Computed values

theta-tantalum(III) nitride [P-6m2] by PBE → volume of the conventional unit cell (2 atoms) 21.66 Å³, volume per atom 10.83 Å³
diiron trisulfide (Fe2S3) [C2/m] by PET-OMat-S (machine-learned potential) → conventional cell volume (20 atoms) 316.0 Å³
LiTaIrAl [F-43m] by PBEsol → conventional cell volume 227.8 Å³, number of atoms in the cell 16, volume per atom 14.24 Å³
beta-TaNO [P21/c] by LDA → unit cell volume 125.1 Å³, number of atoms in the cell 12
PbZnSe2 [Pmmn] by sX-LDA → cell volume V 211.7 Å³, number of atoms in the cell 8, volume per atom 26.47 Å³
In4AlN2As3 [R3m] by HSE06 → unit cell volume (hexagonal axes) 650.0 Å³, number of atoms in the cell 30
GeGaSbSe [P3m1] by HSE06+D3(BJ) → volume of the conventional unit cell (Z = 1) 104.1 Å³
AgGaGeSe4 [I-4] by r2SCAN → volume of the conventional unit cell (14 atoms) 356.7 Å³
Al2WO6 [P321] by r2SCAN → unit cell volume 257.6 Å³, number of formula units Z 3
Ce2ScI6 [C2/m] by r2SCAN+rVV10 → unit-cell volume 697.9 Å³, number of atoms in the cell 18
InGa2P3 [Cm] by GFN1-xTB (tight binding) → cell volume V 561.8 Å³, number of atoms in the cell 24
SnGe [Imm2] by PBE → volume of the unit cell (16 atoms) 477.9 Å³, volume per atom 29.87 Å³